DFT results

RbS3Br (No. 160) by LDA => unit cell volume (hexagonal axes, 15 atoms) 439.1 Å³
Cs2PbGeBr6 (P4mm) by r²SCAN+rVV10 => unit cell volume 373.8 Å³, number of atoms in the cell 10
CsAuF5 (No. 12) by HSE06 => unit cell volume (14 atoms) 276.3 Å³, volume per atom 19.74 Å³
Y4N2Br5Cl (No. 8) by r2SCAN => unit cell volume 619.9 Å³, number of formula units Z 2
lanthanum tantalate (No. 12) by PBE => unit cell volume 405.6 Å³, number of formula units Z 4
TlBr2I (No. 194) by PBEsol => unit cell volume (Z = 2) 380.9 Å³, volume per atom 47.61 Å³
Ba2CaNbSe6 (No. 12) by PBEsol => unit cell volume (20 atoms) 558.0 Å³, volume per atom 27.90 Å³
HfNbCN (No. 156) by PW91 => unit cell volume (4 atoms) 46.10 Å³
ScHf2N3 (No. 164) by r2SCAN => unit cell volume (6 atoms) 69.00 Å³
Ba2InAlO5 (P63/mmc) by r2SCAN => unit cell volume (36 atoms) 587.9 Å³, volume per atom 16.33 Å³
BaCu (No. 194) by r²SCAN+rVV10 => unit cell volume (Z = 4) 278.6 Å³
BaCoPtP2 (No. 119) by PBEsol => unit cell volume 187.3 Å³, number of formula units Z 2
Mg2CdZn2Se5 (No. 44) by r²SCAN+rVV10 => unit cell volume 499.6 Å³, number of atoms in the cell 20, volume per atom 24.98 Å³
lambda-lanthanum borate by r2SCAN => unit cell volume (20 atoms) 248.0 Å³
Au2HgTe2 (No. 59) by PET-OMat-S (machine-learned potential) => unit cell volume (10 atoms) 263.9 Å³
BaMnGe (No. 129) by PBE => unit cell volume (6 atoms) 177.5 Å³